Calculations on P63/mmc Nd(0001) on I41/a BaMoO4(101) with r2SCAN+rVV10 (remark: this method failed a lab check: work of separation) yield a work of separation of 1.79 J/m².

Calculations on cubic CaThRh4 (space group F-43m) with r2SCAN meta-GGA yield an interband ε2 (3 eV) of 14 and an interband ε2 (5 eV) of 10.

With r2SCAN+rVV10, we obtain for Rb2CaPaTe4 (space group P2/m) a nearest neighbours (Pa–Te) of 3.07 Å, a nearest neighbours (Ca–Te) of 3.19 Å and a nearest neighbours (Rb–Te) of 3.58 Å.

Calculations on inverse perovskite Sr3GeO (space group Pnma) with r2SCAN+rVV10 yield an elastic constant (C44) of 36.2 GPa, an elastic constant (C55) of 38.5 GPa and an elastic constant (C66) of 38.3 GPa.

With r2SCAN meta-GGA, we obtain for orthorhombic Sc5Rh6Sn (space group Immm) a width of hyperbolic range of 0.00 eV and a mean interband ε2 from 800 to 2500 nm of 43.

With DFT (PBEsol), we obtain for monoclinic Cu2CdSiTe3S (space group Pc) a mean electron effective mass of 0.09 m_e.

With HSE06+D3(BJ), we obtain for rhombohedral titanium monofluoride (space group R-3m) (under an applied pressure of 3 GPa) a volume of 12 Å³/atom.

With r2SCAN meta-GGA, we obtain for a dilute As impurity in tetragonal BaAg2Sn2 (space group I4/mmm) (remark: it replaces Sn) a heat of solution at saturation of 0.32 eV and a change of volume of -9.3 Å³ per solute atom.